Calculated properties

A complex of the zinc vacancy and a hydrogen interstitial defect (V_Zn–H_i) in zinc-blende SeZn was studied in HSE06 (remark: shallow levels aren't counted), where its lowest stable charge equals -1 e.
Within HSE06, F8Na2U (I4/mmm) is found to have a calculated least direct gap of 4.67 eV and a calculated band gap with spin-orbit coupling of 4.47 eV.
Mobile electrons in F2O3Te2 (P-1) was studied in HSE06+SOC, where its Seebeck coefficient at 600 K (doping 1e+18 per cm³) equals -671 μV/K, its Seebeck coefficient at 600 K (doping 1e+19 per cm³) equals -473 μV/K, its Seebeck coefficient at 600 K (doping 1e+20 per cm³) equals -280 μV/K and its Seebeck coefficient at 600 K (doping 1e+21 per cm³) equals -114 μV/K.
The neutral aluminum vacancy (VAl) (next to 8 Al, 3 Nb and 1 Ti) in Al9NbTiW (Cm) (periodic cell with 36 atoms) was studied in r2SCAN, where its mean outward shift of the defect site's first shell of neighbours equals -0.053 Å and its largest shift of a host atom equals 0.143 Å.
Within HSE06+SOC, AlxGa1−xN (x = 0.5625)/AlxGa1−xN (x = 0.75) (substrate: Al0.75Ga0.25N(0001)) (remark: this method failed a lab check: barrier for holes) is found to have a hole barrier from the first layer into the second of 0.142 eV.
Within PBEsol+SOC, Cu2FePd (P4mm) is found to have a net moment of 0.7 μB per atom.
Within r2SCAN, Rh4Sn4Sr3 (I-43m) is found to have a states at the Fermi level per eV per atom of its element (Sr 4d) of 0.34, a states at the Fermi level per eV per atom of its element (Rh 4d) of 0.46, a states at the Fermi level per eV per atom of its element (Sn 5s) of 0.049 and a states at the Fermi level per eV per atom of its element (Sn 5p) of 0.35.
Within r2SCAN, Mo2Ta3Ti (P4/mmm) is found to have a unscreened plasma energy of free electrons of 5.74 eV, a least unscreened plasma energy over polarisations of 3.98 eV, a lowest plasmon of 14.72 eV, a plasmonic quality −ε1/ε2 at 633 nm of 0.10, a sunlight absorbed by an opaque piece of 36 % and a daylight through a 10 nm film of 23 %.
Within r²SCAN+U, Fe2(HPO3)F2 (Pnma) is found to have a field gradient Vzz (P) of -2.88 ×10²¹ V/m², a field gradient's asymmetry (P) of 0.12, a field gradient Vzz (F) of -6.34 ×10²¹ V/m² and a field gradient's asymmetry (F) of 0.46.
AgCaPdSn2 (I-4m2) was studied in LAK, where its energy of formation equals -0.3 eV per atom.
The neutral chromium vacancy (VCr) in Al20Cr2La (Fd-3m) (chromium-rich environment) was studied in r2SCAN, where its unrelaxed formation energy equals 1.45 eV and its change of net moment equals -3.1 μB.
F6GaLiMn (P-31c) was studied in r²SCAN+U, where its electron density of states mass equals 0.57 m_e, its effective density of conduction states at 300 K equals 1.1e+19 per cm³, its distance to the next conduction band of its spin equals 1.56 eV, its hole density of states mass equals 41 m_e, its effective density of valence states at 300 K equals 6.6e+21 per cm³ and its distance to the next valence band of its spin equals 0.00 eV.